* L12 Pd3Sn, ε_biax = +3.6% in the (001) plane, all other strains zero: PET-OMat-S (machine-learned potential) energy relative to the unstrained cell 37.26 meV/atom, mean in-plane stress, positive in tension 9.243 GPa